Computed values

Y2Cu7Al (P-4m2, #115) / DFT (r2SCAN) / optical dielectric constant (real part, 633 nm): -12 / imaginary part of the relative permittivity at 633 nm: 9.4